r2SCAN predicts that Mg3PtAl3Ge2 (P-62m) has a quadrupole coupling size (Al) of 4.82 MHz and a highest NQR line (Al) of 1.33 MHz. r2SCAN+rVV10 predicts that C₅H₆BiCl₄N (Cc) has a quadrupole coupling size (Bi) of 192 MHz and a highest NQR line (Bi) of 31.6 MHz.